Calculated properties

Hg₂SSe (P2₁/m) | rev-vdW-DF2 | unit-cell volume 208.4 Å³ | number of formula units Z 2 | volume per atom 26.05 Å³